| formula | symmetry | system | theory | remark | result |
|---|---|---|---|---|---|
| takedaite (Ca3B2O6) | - | point defect V_Ca | r2SCAN with HSE06 band edges | further charges may be stable | ZPL of the conduction-band-to-defect transition (initial charge state -1) 4.82 eV; lattice relaxation energy for electron capture by the -1 charge state 1.39 eV; mean phonon energy ħω for electron capture at q = -1 80 meV; lower bound on the Huang–Rhys factor S for electron capture in charge state -1 17.4; classical NMP barrier (e⁻ capture, initial charge state -1) 2.11 eV; peak emission energy E_em for electron capture at charge -1 (if radiative) 3.43 eV |
| PdPt2Zn4 | I4/mmm | - | r2SCAN | elastically unstable | C11 159 GPa; C12 175 GPa; C13 116 GPa; C33 253 GPa; C44 78.3 GPa; C66 102 GPa |
| monoclinic PaBaCs2Se4 | P2/m | - | r2SCAN+rVV10 | - | shortest Pa–Se bond length 2.84 Å; shortest Ba–Se bond length 3.21 Å; shortest Cs–Se bond length 3.53 Å |
| C7H10N2O | Pca21 | - | r2SCAN+rVV10 | - | effective mass of holes in the b direction 3.1 mₑ; effective mass of holes in the a direction 4.2 mₑ; m_h* along c 5.9 mₑ |
| Ti3Sb | I4/mcm | (100) surface, 10.4 Å film | PET-OMat-S (machine-learned potential) | - | surface energy σ 1.23 J/m2 |
| orthorhombic CoErC2 | Amm2 | neutral point defect V_Er, Er-rich | r2SCAN | - | E_f (unrelaxed) 5.39 eV; ΔM_tot (excluding 4f moments) 0.0 Bohr magnetons |
| orthorhombic CoMo2B2 | Immm | - | r2SCAN | - | ω_p 4.2 eV; rms electron speed at E_F 0.36 ×10⁶ m/s; density of states at the Fermi level for both spins 0.54 per eV per atom; dimensionless electron–phonon coupling (EPC) strength λ 0.35; transport electron-phonon coupling constant 0.39; phonon energy ħω where cumulative λ_tr(ω) reaches λ_tr/2 27 meV |
| trigonal VHfSe2S2 | P-3m1 | 2 + 2 superlattice | HSE06+D3(BJ) | - | calculated bandgap energy 0.00 eV |